Compound, Space group, Case, Method, Remark, Result
La2ScAg3Sn4, P-4m2, -, r²SCAN, -, interband imaginary permittivity ε″ at 3 eV 14; interband imaginary permittivity ε″ at 5 eV 7.3
ZnLa2MnO6, R-3, -, r²SCAN, -, mean atomic volume 11.8 Å³/atom
triclinic ruthenium tetraphosphide, -, "P-site vacancy, 2i site at (0.27, 0.43, 0.45)", DD-RSH-CAM, further charges may be stable, (+/0) donor level above the valence band 0.58 eV; donor ionization energy (+/0) 1.20 eV; acceptor ionization energy (0/-) 0.97 eV; (0/-) acceptor level below the conduction band 0.80 eV; (-/2-) double acceptor level above the valence band 1.40 eV; (-/2-) double acceptor level below the conduction band 0.37 eV
interface between RhSi and InGaAs2(110), -, -, r²SCAN, -, specific interface energy γi 1.15 J/m^2
cubic Ta(110) on top of monoclinic Pd5B2(100), -, -, r2SCAN+rVV10, -, work of separation per unit area 4.44 J/m^2; shortest nearest-neighbour distance across the interface 2.36 Å; work function difference (Ta minus Pd5B2) 0.142 eV
LiH2C5O4, P-1, -, r²SCAN, -, αe 4.30; Fröhlich polaron coupling constant for holes 4.21; mean longitudinal optical phonon energy 80 meV
Pt3Ga7, Im-3m, -, HSE06+SOC, -, undoped Seebeck coefficient at room temperature -1 uV/K; undoped Seebeck coefficient at 600 K -1 uV/K; undoped Seebeck coefficient at 900 K -2 uV/K
Na3Zn, Fm-3m, -, GGA-PBEsol, -, bulk modulus 13 GPa
KNa2NpCl6, R3, -, r2SCAN+rVV10 shifted to the HSE06 gap, -, "E_onset (direct absorption, α = 1/μm) 5.17 eV; calculated energy difference ΔE (absorption onset minus band gap) 1.32 eV; E_onset (direct absorption, α = 10/μm) 5.29 eV; α_direct at λ = 589 nm 0.00 per μm; theoretical maximum power conversion efficiency of a 0.5 μm thick solar cell from direct absorption 0.0 %"
TaCo4B2, Cmmm, -, r²SCAN, -, bare conduction-electron plasma energy Ep 4.57 eV; smallest principal value of unscreened ħω_p 4.13 eV; energy of the lowest-lying plasmon 19.99 eV; −ε′/ε″ (633 nm) 0.25; solar absorptance of an opaque sample 35 %; fraction of daylight transmitted by a 10-nm-thick film 19 %
YMnInSe3, Cmcm, -, r²SCAN, -, average spin moment per Mn atom including induced moments 4.89 μ_B
ZrGa3, Pm-3m, -, r²SCAN, -, interband imaginary permittivity ε″ at 3 eV 17; interband imaginary permittivity ε″ at 5 eV 12
CoAl2F9, C2/m, -, r2SCAN+U, -, average spin moment per Co atom including induced moments 4 μ_B
Li4ScF7, F-43m, -, r²SCAN, -, magnetic moment per atom 0.00 μB/atom
Pt7InAs2, I4/mmm, -, r²SCAN, -, size of the As NMR quadrupolar coupling CQ 2.33 MHz; highest As NQR frequency 1.16 MHz
VRhIr2, Amm2, -, r²SCAN, -, minimum vanadium–iridium bond distance d_min 2.65 Å; minimum vanadium–rhodium bond distance d_min 2.66 Å